[HSE06 hybrid DFT] AgZn2AlTe4 [I-42m], Si_Al defect (remark: further charges may be stable): (+/−) charge transition level above the VBM = 1.61 eV, (+/−) charge transition level below the CBM = 0.47 eV
[r2SCAN meta-GGA] Mg4Pd3Au (0001) [R-3m], top layer Au, then Mg and, on the other side, top layer Mg, then Pd and Mg: avg. surface energy γs = 1.22 J m-2, average of the principal surface stresses (mean of both faces, tension positive) = 0.9 N/m
[r2SCAN meta-GGA] Sr2Pd2Ge [Fdd2]: zz component of the Sr electric-field-gradient tensor in its principal axis system = -6.80 ×10²¹ V/m², asymmetry parameter of the electric field gradient at Sr = 0.74, absolute value of the nuclear quadrupole coupling constant of strontium = 50.2 MHz, highest zero-field quadrupole resonance frequency of the Sr nuclei = 7.97 MHz, zz component of the Pd electric-field-gradient tensor in its principal axis system = -13.0 ×10²¹ V/m², asymmetry parameter of the electric field gradient at Pd = 0.81
[r2SCAN meta-GGA] CaAgSi2 [Cmcm]: electrical resistivity of a square nanowire 8 nm wide at 300 K (r2SCAN, with any SOC correction) = 27.6 micro-ohm cm, electron mean free time in the Drude model at 300 K = 17.1 fs, phonon contribution to the resistivity at 77 K from Ziman's formula with the r2SCAN functional and any spin-orbit coupling (SOC) correction = 2.07 micro-ohm cm, plasma energy ħω_p (r2SCAN) = 4.19 eV, phonon-limited TCR at 300 K (r2SCAN, including any SOC correction) = 0.385 % per K, resistivity anisotropy ρ_max/ρ_min (r2SCAN, with any spin-orbit correction) = 2.12
[r2SCAN with spin–orbit coupling] Mg2Si5N8 [Cc], electrons: absolute Seebeck coefficient S(T = 300 K) at doping level N = 1e+18 cm⁻³ = -386 μV/K, absolute Seebeck coefficient S(T = 300 K) at doping level N = 1e+19 cm⁻³ = -197 μV/K, absolute Seebeck coefficient S(T = 300 K) at doping level N = 1e+20 cm⁻³ = -61 μV/K
[r2SCAN+rVV10] Na2SnGeI3Br3 (10-2) [P2_1/m]: surface energy γ = 0.17 J m-2
[HSE06 hybrid DFT] La4Si2O7S3 [I4_1/amd], Zr_La defect, site 16h at 0 0.01 0.34: (2+/+) charge transition level above the VBM = 0.01 eV, (2+/+) charge transition level below the CBM = 3.73 eV, (+/0) charge transition level above the VBM = 2.74 eV, (+/0) charge transition level below the CBM = 1.01 eV, (0/−) charge transition level above the VBM = 3.06 eV, (0/−) charge transition level below the CBM = 0.68 eV
[the RPA on formation and cohesion (on r2SCAN's orbitals)] TiAs [P6_3/mmc]: atomisation energy per atom within the random phase approximation (RPA) = 4.66 eV/atom